Formula	Space group	Theory	Remark	Result
RbPd₂	Cmcm, orthorhombic	r2SCAN	-	cell volume V 289.3 Å³; number of atoms in the cell 12
InBr₃	C2/m, monoclinic	RPBE	-	cell volume V 688.5 Å³; number of formula units Z 4
YInAl2N4	Pmm2	PET-MAD-S 1.6+D3(BJ) (machine-learned potential)	-	cell volume V 86.91 Å³; number of atoms in the cell 8; volume per atom 10.86 Å³
TiRhCuSn	F4̄3m, cubic	r2SCAN	-	cell volume V 245.4 Å³; number of formula units Z 4; volume per atom 15.34 Å³
TlNi₃ScHf₃Te₈	P3m1, trigonal	r2SCAN	-	cell volume V (Z = 1) 451.7 Å³; volume per atom 28.23 Å³
Ge3Hf2SnO9	P3m1	PBEsol	-	cell volume V 206.7 Å³; number of atoms in the cell 15; volume per atom 13.78 Å³
Y₄Ru₃Pd	P4/mmm, tetragonal	PET-OMat-S (machine-learned potential)	-	cell volume V (8 atoms) 161.0 Å³; volume per atom 20.13 Å³
CoAl₂	P4/mmm, tetragonal	PBEsol	-	cell volume V (Z = 1) 43.68 Å³
LiF	Fm3̄m, cubic	PBEsol	-	cell volume V 64.29 Å³; number of atoms in the cell 8
Rb₈SeS₃	Pm3̄m, cubic	PET-MAD-S 1.6+D3(BJ) (machine-learned potential)	-	cell volume V 467.6 Å³; number of formula units Z 1
CoCu₃In₆	P3m1, trigonal	PBEsol	-	cell volume V 182.5 Å³; number of formula units Z 1; volume per atom 18.25 Å³
Fe₃Ge	Fm3̄m, cubic	r2SCAN	doubtful	cell volume V 190.5 Å³; number of formula units Z 4